Simulation summary

CH7N7O4 (space group P-1) / r²SCAN+rVV10 / electron occupation of the 2p subshell per nitrogen atom: 3.2 / centre of gravity of the occupied N 2p states with respect to the top of the valence band: -5.04 eV
Ti2AlSb3 (space group P-4m2) / r2SCAN / electron occupation of the 3d subshell per titanium atom: 3.0 / occupied Ti 3d band center relative to the Fermi level: -1.49 eV / electron occupation of the 3p subshell per aluminum atom: 2.2 / electron occupation of the 5s subshell per antimony atom: 1.6 / occupied Sb 5s band center relative to the Fermi level: -9.46 eV / electron occupation of the 5p subshell per antimony atom: 3.5